First-principles data

formula & symmetry & case & method & result \\
\hline
V$_6$CS$_2$ & C2/m & - & r²SCAN & volume 11.8 Å³ per atom \\
Y(SeO3)F & P-1 & - & r²SCAN & hole mass (at 8° from the normal to the bc plane) 1.1 m_e; hole mass (at 20° from [011]) 3.2 m_e; hole mass (at 14° from [01−1]) 14 m_e \\
Ca4GeN4 & P21/c & O on N's site, site 4e at 0.09 0.75 0.51 & HSE & transition level above valence band (+1/0) 2.43 eV; transition level below conduction band (+1/0) 0.02 eV \\
BaAgAlF$_6$ & P312 & - & r²SCAN & energy above hull 62 meV/atom; cohesive energy 4.89 eV/atom; density 4.39 g/cm³ \\
CuTa2S4 & P3m1 & - & r²SCAN & bulk modulus 55 GPa \\
TaMnRu$_2$ & P4/mmm & - & r²SCAN & magnetisation 0.79 T; spin polarisation at Fermi level 61 % \\
SrPdWO$_6$ & P312 & - & r²SCAN & elastic constant (C11) 208 GPa; elastic constant (C12) 106 GPa; elastic constant (C13) 66.0 GPa; elastic constant (C33) 106 GPa; elastic constant (C44) 40.4 GPa; elastic constant (C15) -13.6 GPa \\
V$_2$RuNiSn$_2$ & I-42d & - & GGA-PBEsol & shear modulus (Hill average) 51.98 GPa; Young's modulus (Hill average) 140.6 GPa; elastic constant C11 239.2 GPa; elastic constant C12 119.8 GPa; elastic constant C13 117.4 GPa \\
Hf2VAuN & P4/mmm & - & r²SCAN & computed band gap with spin-orbit coupling 0.00 eV \\
Bi2NiO6 & P42/mnm & - & HSE & computed least direct gap 0.78 eV; density 8.49 g/cm³; energy above competing phases 72 meV/atom \\
ordered Mg$_{0.5}$Cd$_{0.5}$S & R3m & at 300 K & r²SCAN & frequency below which heat is carried in 100 nm grains (50%) 83 cm-1; frequency below which heat is carried in 100 nm grains (90%) 154 cm-1 \\
Ag$_3$Sn(100) on top of CsO(011) & - & - & r2SCAN+rVV10 & shortest distance across 3.71 Å; interface dipole 2.83 eV \\